Computed values

## body-centered cubic Rb
r2SCAN results
λ: 0.098
electronic mean free path ℓ at room temperature: 52.73 nm

## Al₄P₃As [P-4m2, No. 115], on the lattice of Ga4P3As
HSE06@PBE results
calculated minimum vertical band gap: 2.165 eV

## CrYO₄ [I4₁/amd, No. 141]
r2SCAN+U results
ρ_calc: 4.31 g/cc
E_hull (compound itself excluded from the hull): -15 meV per atom

## VLi₂NaO₄ [Pmn2₁, No. 31]
r2SCAN results
ρ_calc: 2.73 g/cc
E_hull (compound itself excluded from the hull): -3 meV per atom
cohesive energy (E_coh): 5.02 eV atom⁻¹

## GaTi₂C MAX phase [P6₃/mmc, No. 194], on the lattice of Ti2AlC
LDA results
calculated energy gap: 0.00 eV

## SnZnBr₄ [P-42₁c, No. 114]
r2SCAN+rVV10 results
ρ_calc: 4.88 g/cc
E_hull (compound itself excluded from the hull): 68 meV per atom
cohesive energy (E_coh): 2.70 eV atom⁻¹

## Be₂Zr [P6/mmm, No. 191]
r2SCAN results
ρ_calc: 4.43 g/cc
cohesive energy (E_coh): 4.62 eV atom⁻¹
density of states at the Fermi level: 0.559 per eV per atom
measured: density 4.429 g/cm³ (X-ray density)

## CdClF [R-3m, No. 166]
the Wannier-Mott model (on r2SCAN's masses and permittivity) results
excitonic binding energy EB from the Mott–Wannier model: 0.492 eV
Wannier exciton Bohr radius aX: 4.8 Å

## InSb₃S₃Te₃, 2D sheet
revPBE results
remark: doubtful
ionization energy: 5.40 eV

## LaC₉ [P-3m1, No. 164]
r2SCAN results
ρ_calc: 3.88 g/cc
cohesive energy (E_coh): 7.34 eV atom⁻¹
density of states at the Fermi level: 0.23 per eV per atom

## W₃Ti₂HfN₆ [P3m1, No. 156], -2% biaxial strain in the (0001) plane
vdW-DF results
mean density of states in a window of roughly ±0.4 eV centred on EF: 0.357 states/eV per atom

## Al₂GaN₃ [P3m1, No. 156], -1% biaxial strain in the (0001) plane
PBEsol results
elastic constant C33: 442.3 GPa
elastic constant C44: 95.19 GPa
elastic strain energy: 3.561 meV per atom
mean in-plane stress σ∥ (positive = tensile): -4.907 GPa
Poisson's ratio from the Hill-averaged bulk and shear moduli: 0.271
polycrystalline longitudinal sound velocity: 9.168 km s⁻¹

## Al₅RhMo₂ [P4/mmm, No. 123]
r2SCAN results
frequency of the lowest Γ-point optical mode (negative values denote imaginary frequencies): 99.77 cm^-1

## Li₃PSe₄ [I-43m, No. 217]
HSEsol results
calculated energy gap: 1.54 eV

## ZnV2MoO9 [P4/n]
r2SCAN results
V/N: 14.1 Å3/atom

## Pb₂Ba [P-3m1, No. 164]
r2SCAN+rVV10 results
V/N: 37.1 Å3/atom

## KCsS₃ [Cmc2₁, No. 36]
r2SCAN+rVV10 results
ΔEf: -1.00 eV atom⁻¹

## Ca₄SO₃ [Pm-3m, No. 221]
PBE0@PBE results
calculated energy gap: 5.33 eV

## MoS2: monolayer MoS2 with 1 Cl and 1 H added, and 1 S removed, structure a11fdb
r2SCAN results
energy relative to the starting structure: -1.28 eV

## Ga₃Nb [I4/mmm, No. 139], on the lattice of NbAl3
PBEsol results
resistivity–mean free path product in the basal plane: 56.68 10⁻¹⁶ Ω m²

## InP [P4/nmm, No. 129], 2D sheet, 2 layers
Vashishta (force field) results
remark: doubtful: it includes the strain energy of another functional's geometry
cleavage energy: 1.77 J/m^2

## Cr₂NiSe₂S₂ [C2/m, No. 12]
r2SCAN results
E_hull (compound itself excluded from the hull): 19 meV per atom

## Al₃PdLa [I4mm, No. 107]
PBE results
elastic constant C33: 133.8 GPa
elastic constant C44: 46.51 GPa
Poisson's ratio from the Hill-averaged bulk and shear moduli: 0.289
polycrystalline longitudinal sound velocity: 5.178 km s⁻¹
transverse acoustic velocity vT in polycrystalline form: 2.820 km s⁻¹
θD from the mean sound velocity: 341.3 K

## GaSiSe₃ [R-3, No. 148]
HSE06+D3 results
V/N: 21.6 Å3/atom